Tellurium-site iodine (4-fold site) in monoclinic Pd₃Te₄ (C2/m, no. 12) (1-in-16 replacement) was studied in HSE06, where its density of states within about 0.4 eV of the Fermi level equals 0.427 states/eV per atom.
Within MS1, cubic SrYPb₆ (Fm3̄m, no. 225) (remark: doubtful) is found to have a density of states within about 0.4 eV of the Fermi level of 0.430 states/eV per atom.
A neutral molybdenum antisite on the titanium site (next to 4 Mo, 6 Si and 2 Ti) in orthorhombic Ti₂TaMoSi₄ (Pmm2, no. 25) (cell size N_atoms = 32) was studied in MGGAC, where its density of states within about 0.4 eV of the Fermi level equals 0.481 states/eV per atom.
Within HSE06, monoclinic Fe₆Co₄NiPd (C2/m, no. 12) (remark: doubtful: it relaxed to a cell whose proportions differ from the given one's by over 8%) is found to have a density of states within about 0.4 eV of the Fermi level of 0.311 states/eV per atom, a spin polarisation near the Fermi level of -30.50 % and a largest spin moment on one atom of 3.498 μB.
Within r²SCAN, Ge5Si10C (P3m1) (+2% biaxial strain in the (0001) plane, other dimensions held) is found to have a density of states within about 0.4 eV of the Fermi level of 0.057 states/eV per atom and a mean in-plane stress, positive in tension of 4.353 GPa.
NbRu5PtAl5 (I-4m2) was studied in MS0, where its density of states within about 0.4 eV of the Fermi level equals 0.366 states/eV per atom.
Within OFR2, CeNiAlSi3 (Cmcm) (remark: doubtful: the average over energy may be far from the value at the Fermi level itself, and can even change the other way) is found to have a density of states within about 0.4 eV of the Fermi level of 0.808 states/eV per atom.
Within HSE06, a neutral iridium antisite on the tantalum site in tetragonal ZrTa₂Ir₉ (P4/mmm, no. 123) (cell size N_atoms = 24) is found to have a density of states within about 0.4 eV of the Fermi level of 0.455 states/eV per atom.
Within rev-vdW-DF2, trigonal SnTi₃Se₆Te₂ (P3m1, no. 156) (pressure: 4.5 GPa) is found to have a density of states within about 0.4 eV of the Fermi level of 0.473 states/eV per atom.
hexagonal Rh₃Cu (P6̄m2, no. 187) was studied in r²SCAN, where its density of states within about 0.4 eV of the Fermi level equals 1.424 states/eV per atom.
Platinum-site silicon in Cu3Au-type MnPt₃ (1-in-24 replacement) was studied in r²SCAN (remark: doubtful), where its density of states within about 0.4 eV of the Fermi level equals 0.545 states/eV per atom.
Within PBEsol, orthorhombic Ag₃Au₅ (Amm2, no. 38) is found to have a density of states within about 0.4 eV of the Fermi level of 0.290 states/eV per atom, a shear modulus (Hill average) of 38.39 GPa, a Young's modulus (Hill average) of 106.2 GPa, a highest zone-centre vibration of the computed cell of 170.5 cm⁻¹, an energy of mixing from Au and Ag in the P63/mmc structure of -51.14 meV/atom and a Poisson's ratio (Hill average) of 0.383.
Cobalt-site iridium in L12 VCo₃ (1-in-24 replacement) was studied in r²SCAN, where its density of states within about 0.4 eV of the Fermi level equals 0.790 states/eV per atom.
monoclinic TaB₂F₈ (C2/m, no. 12) was studied in r²SCAN (remark: doubtful: a missing or small moment may come from starting with too little spin, or none), where its density of states within about 0.4 eV of the Fermi level equals 0.425 states/eV per atom.
Within AM05, RhZnSn (F-43m) is found to have a density of states within about 0.4 eV of the Fermi level of 0.464 states/eV per atom.
Within AM05, niobium-site lead (12-fold site) in tetragonal Nb₃B₂ (P4/mbm, no. 127) (with 8.33% lead) is found to have a density of states within about 0.4 eV of the Fermi level of 0.387 states/eV per atom.
Within vdW-DF-cx, omega-Ti is found to have a density of states within about 0.4 eV of the Fermi level of 1.208 states/eV per atom.
A neutral magnesium antisite on the cobalt site (site 2 of 3) in rhombohedral CaMg₂Co₉ (R3̄m, no. 166) (cell size N_atoms = 36) was studied in r²SCAN, where its density of states within about 0.4 eV of the Fermi level equals 0.771 states/eV per atom, its spin polarisation near the Fermi level equals -62.47 %, its net spin moment of the cell equals 41.73 μB and its largest spin moment on one atom equals 1.887 μB.
Within SOGGA, Sc3RuCo2Ga3 (P31m) is found to have a density of states within about 0.4 eV of the Fermi level of 0.827 states/eV per atom, a spin polarisation near the Fermi level of -4.16 % and a largest spin moment on one atom of 0.285 μB.
Within rVV10, ZrSnS3Se (Cm) is found to have a density of states within about 0.4 eV of the Fermi level of 0.189 states/eV per atom, a shear modulus (Hill average) of 17.34 GPa, a Young's modulus (Hill average) of 44.32 GPa and a Poisson's ratio (Hill average) of 0.278.
trigonal GaB₅P₆ (P3m1, no. 156) was studied in HSE06, where its density of states within about 0.4 eV of the Fermi level equals 0.042 states/eV per atom.
triclinic Ag₂Ge (P1̄, no. 2) was studied in HSE06, where its density of states within about 0.4 eV of the Fermi level equals 0.280 states/eV per atom.
Within HSE12s, monoclinic CaIrO₄ (P2₁/c, no. 14) is found to have a density of states within about 0.4 eV of the Fermi level of 0.116 states/eV per atom, a spin polarisation near the Fermi level of 80.87 % and a largest spin moment on one atom of 0.452 μB.
cubic Mg₄Rh₈Al₃Si (Pm3̄m, no. 221) was studied in LDA (remark: doubtful), where its density of states within about 0.4 eV of the Fermi level equals 0.268 states/eV per atom.
Tungsten-site sodium in hexagonal WRh₃ (P6₃/mmc, no. 194) (1-in-6 replacement) was studied in r2SCAN+SOC, where its density of states within about 0.4 eV of the Fermi level equals 0.710 states/eV per atom.
tetragonal CrFe₂Ni₉ (P4/mmm, no. 123) was studied in r²SCAN, where its density of states within about 0.4 eV of the Fermi level equals 0.739 states/eV per atom, its spin polarisation near the Fermi level equals -5.99 %, its shear modulus (Hill average) equals 104.8 GPa, its Young's modulus (Hill average) equals 267.3 GPa, its elastic constant C11 equals 277.8 GPa and its elastic constant C12 equals 161.0 GPa.
Carbon-site boron (site 1 of 3) in rhombohedral Ti₄MoC₅ (R3̄m, no. 166) (1-in-20 replacement) was studied in PBEsol, where its density of states within about 0.4 eV of the Fermi level equals 0.275 states/eV per atom.
Within PBEsol, In substituting for Zn in Ir2CoZn (Cm) (1 in 9) is found to have a density of states within about 0.4 eV of the Fermi level of 0.943 states/eV per atom, a spin polarisation near the Fermi level of -21.04 %, a net spin moment of the cell of 19.29 μB and a largest spin moment on one atom of 1.725 μB.
Hafnium-site tungsten (8-fold site) in hexagonal Hf₅Ge₃ (P6₃/mcm, no. 193) (1-in-20 replacement) was studied in r²SCAN, where its density of states within about 0.4 eV of the Fermi level equals 0.471 states/eV per atom.
Within PBEsol, hexagonal Mo₃InC₂ (P6₃/mmc, no. 194) is found to have a density of states within about 0.4 eV of the Fermi level of 0.670 states/eV per atom, a shear modulus (Hill average) of 96.14 GPa, a Young's modulus (Hill average) of 251.7 GPa, an elastic constant C11 of 359.9 GPa, an elastic constant C12 of 152.0 GPa and an elastic constant C13 of 150.9 GPa.
Within LDA, tetragonal La₂W₄Pb₃SiC₂ (I4mm, no. 107) is found to have a density of states within about 0.4 eV of the Fermi level of 0.603 states/eV per atom.
monoclinic V₂Pd₈NiRu (C2/m, no. 12) (+0.8% strain applied along the [010] axis) was studied in HISS, where its density of states within about 0.4 eV of the Fermi level equals 0.613 states/eV per atom.